Simulation summary

Within r²SCAN+rVV10, La8Bi3AsTe4 (R-3m) is found to have a volume of 34 Å^3/atom. Within r²SCAN, Al2AsP (P-4m2) is found to have a K_0 of 83 GPa. Within r²SCAN+rVV10 with HSE06 band edges, Zr substituting for Y in AlBa2Se5Y (P-1) (in the growth that favours it most) (remark: further charges may be stable) is found to have a defect formation energy at the valence band maximum (q = +1) of -1.57 eV, a defect formation energy at the valence band maximum (q = 0) of 0.34 eV and a defect formation energy at the valence band maximum (q = -1) of 3.48 eV. Within r²SCAN+rVV10, β-FeSe (P4/nmm) (at 300 K) is found to have an a-axis κ_ph within one 100 nm crystallite of 6.2 W/(m·K), a κ_L ∥ b (within one 100 nm grain) of 6.2 W/(m·K) and a c-axis κ_ph within one 100 nm crystallite of 0.73 W/(m·K). AgF6PdRb2 (Fm-3m) was studied in r²SCAN, where its unscreened free-electron (Drude) plasma energy equals 1.96 eV, its energy of the lowest plasmon mode equals 1.26 eV, its transparency bandwidth above the plasmon resonance equals 0.00 eV, its fraction of incident sunlight absorbed by an opaque specimen equals 73 %, its visible transmittance T_vis at a film thickness of 10 nm equals 66 % and its average interband contribution to Im(ε) in the 800–2500 nm range equals 1.8. Within GGA-PBEsol, L10 iron palladium is found to have a phonon-limited electrical resistivity at 300 K in the lowest-resistivity direction of 2.28 micro-ohm cm, a mean current spin polarization ⟨P⟩ (e-ph scattering only) of 88 %, a magnitude of the mean phonon-limited current spin polarization of 88 % and a maximum current spin polarization in any direction (electron–phonon scattering only) of 90 %. Within HSE06 + spin-orbit coupling, LaP5 (P21/m) is found to have an undoped conductivity σ divided by scattering time τ at 300 K of 1.6e-05 ×10¹⁸ per Ω m s, an undoped conductivity σ divided by scattering time τ at 600 K of 0.017 ×10¹⁸ per Ω m s and an undoped conductivity σ divided by scattering time τ at 900 K of 0.22 ×10¹⁸ per Ω m s. Within LDA, AlAs2B(100) (P-4m2) (9.1 Å film) (remark: doubtful: it includes the strain energy of another functional's geometry) is found to have a specific surface energy of 1.1 J m⁻². amorphous In80Ga20 oxide was studied in r²SCAN+rVV10 (remark: a learned potential made the glass; this method failed its lab check; its conductivities tend to be low), where its k_AF (T = 300 K) equals 0.792 W/(m·K) and its thermal diffusivity a (T = 300 K) equals 0.316 mm²/s. LaNi2GeSb (P4/nmm) was studied in GGA-PBEsol, where its calculated E_gap equals 0.0 eV. Within r²SCAN, Au2Ga2La (P4/nmm) is found to have an elastic constant C11 of 156 GPa, an elastic constant C12 of 55.9 GPa, an elastic constant C13 of 89.1 GPa, an elastic constant C33 of 136 GPa, an elastic constant C44 of 42.3 GPa and an elastic constant C66 of 24.2 GPa. barium hexafluoronickelate(IV) (BaNiF6) (R-3m) was studied in r²SCAN+U, where its band gap pressure coefficient equals -3.8 meV/GPa, its calculated volume deformation potential of the band gap a_V equals 0.19 eV, its calculated hydrostatic deformation potential of the lowest direct gap (dE/d ln V) equals 0.13 eV and its inverse volume compressibility equals 51.4 GPa. AgGaS4Si(301) (I-4) was studied in r²SCAN, where its specific surface energy equals 0.5 J m⁻². Ge4Pd4Sr3 (Immm) was studied in r²SCAN, where its superconducting energy gap equals 0.099 meV, its superconducting gap spread equals 140 %, its London penetration depth λ_L equals 62 nm, its coherence length equals 770 nm, its electronic specific heat coefficient γ including electron-phonon enhancement equals 17 mJ/(K² mol of formula units) and its density of states at the Fermi level for both spins equals 0.43 per eV per atom. Al2AsNi9 (P4/mmm) was studied in r²SCAN (remark: metallic, and in good metals electrons carry most of the heat), where its K/G equals 2.00, its v_l equals 6.41 km/s, its transverse elastic wave velocity v_t equals 3.51 km/s, its mean sound speed equals 3.91 km/s, its Θ_D equals 524 K and its amorphous limit of the lattice thermal conductivity equals 1.5 W/(m·K). AlCr8Ti3 (R3m) was studied in r²SCAN, where its aluminum electric field gradient (V_zz) equals -0.10 ×10²¹ V/m², its η_Q(Al) equals 0.00, its Al quadrupolar coupling constant C_Q (absolute value) equals 0.356 MHz and its highest NQR transition frequency for Al equals 0.107 MHz. Al3NiPtZnZr3 (P-6) was studied in GGA-PBEsol, where its DOS near E_F (about ±0.2 eV) equals 0.425 states/eV per atom, its Hill shear modulus equals 71.75 GPa, its Young's modulus E in the Hill approximation equals 184.4 GPa, its C11 equals 224.2 GPa, its C12 equals 89.37 GPa and its C13 equals 117.1 GPa. CaCoOsO6 (P312) was studied in r²SCAN+U, where its magnetization M equals 0.0 Bohr magnetons per atom. Within r²SCAN, La4Pt2Rh (C2/m) is found to have a density of states at the Fermi level of 0.75 per eV per atom. Within r²SCAN, Mg2Ni2Sn (C2/c) is found to have a lightness (L*) of 80, an a* of 2, a CIE b* of 3 and a C* (CIELAB color) of 3. F on O's site next to interstitial H in MgO (Fm-3m) was studied in HSE, where its spin magnetic moment in the +2 charge state equals 0 μB and its spin magnetic moment in the 0 charge state equals 0 μB. Mg6S5Te (C2/m) (temperature: 300, mass of: Te, mass: 79.0) was studied in Boltzmann equation in the hybrid HSE06, with Te's mass set to 79, where its wave-like tunneling fraction of κ_L at 300 K from the HSE06 Boltzmann transport equation with one element's atomic mass altered equals 21.17 %, its four-phonon scattering fraction for heat-carrying phonons at 300 K (BTE, HSE06, one element's mass changed) equals 14.6 %, its phonon mean free path at 50% cumulative lattice thermal conductivity at 300 K (BTE, HSE06, one element's mass changed) equals 15.2 nm, its a-axis phonon thermal conductivity κ_ph at T = 300 K from HSE06 Boltzmann transport with one element's mass artificially changed equals 2.60 W/(m·K), its κ_L along b at 300 K (BTE, HSE06, one element's mass modified) equals 2.07 W/(m·K) and its κ_ph parallel to c at 300 K from the Peierls–Boltzmann equation at the HSE06 level, with one element assigned a different mass equals 2.68 W/(m·K). FePTi(100) (Pnma) (terminated by Fe over P and, on the other side, terminated by Ti over Ti) was studied in r²SCAN, where its average surface energy equals 2.49 J m⁻² and its average isotropic surface stress (positive = tensile) equals 1.2 N/m. Within r²SCAN, OsRuSi4 (Cmce) is found to have a ρ of 7.97 g/cc, an energy above the lowest-energy combination of other phases of -1 meV per atom and a cohesive energy E_c of 6.02 eV atom⁻¹. In experiments on NiS (phase not stated), the formation enthalpy is -20.2 kcal/mol. Within r²SCAN, NiS (P42/mnm) is found to have a ΔE_f of -0.5 eV atom⁻¹. amorphous ITO (Sn:In = 53:47) was studied in r²SCAN+rVV10 (remark: a learned potential made the glass), where its mass density equals 6.723 g/cc, its Young's modulus of elasticity equals 125.377 GPa, its ⟨CN_cation⟩ equals 5.866, its average bond length d_avg equals 2.112 Å and its formation energy per atom equals -1.778 eV atom⁻¹. Ag2EuGeSe4 (I222) was studied in r²SCAN+rVV10, where its effective mass of holes in the a direction equals 0.95 m₀, its effective mass of holes in the b direction equals 1.1 m₀ and its m*_h,∥c equals 2.5 m₀. Within r²SCAN+rVV10, Cl7CsIn2Mg2 (R32) is found to have an average QTAIM atomic volume of Cs of 39.8 Å³, an average QTAIM atomic volume of Mg of 6.0 Å³, an average QTAIM atomic volume of In of 40.7 Å³ and an average QTAIM atomic volume of Cl of 37.8 Å³. WFe2 (P63/mmc) was studied in r²SCAN, where its rms displacement of W along c at 298 K equals 0.061 Å, its u_rms,⊥c(W, 298 K) equals 0.060 Å, its rms displacement of Fe along c at 298 K equals 0.058 Å and its u_rms,⊥c(Fe, 298 K) equals 0.058 Å. Ga3P2Sb (I-4m2) (+1.6% biaxial strain in the (001) plane) was studied in PET-OMat-S (machine-learned potential), where its E(ε) − E(0) equals 3.592 meV per atom and its average in-plane normal stress (+ tensile, − compressive) equals 1.477 GPa. Within EAM (force field), CoCuPdPt (Pmmm) (remark: without LO-TO splitting) is found to have an ω_max(Γ) of 253 cm-1. AuBa2PdSr6 (Fm-3m) was studied in r²SCAN, where its imaginary dielectric function ε_2 (interband only) at 3 eV equals 4.7 and its imaginary dielectric function ε_2 (interband only) at 5 eV equals 1.8.